{"formula": "I6PaTi", "sg": "P-31m, No. 162", "xc": "HSE06", "magnitude of the largest Ti magnetic moment within atomic spheres [Bohr magnetons]": 1.57, "magnitude of the largest Pa magnetic moment within atomic spheres [Bohr magnetons]": 1.07}
{"formula": "melt-quenched amorphous Si33.33O66.67", "case": "Cl_i", "xc": "HSE06", "remark": "this method missed its lab check; a learned potential made the glass; HSE06 spreads holes too much in silica", "σ[ε_vert(+1→0) − E_VBM] over sites [eV]": 0.80, "σ[ε_vert(0→-1) − E_VBM] over sites [eV]": 0.24, "σ[ε_vert(-1→0) − E_VBM] over sites [eV]": 0.08}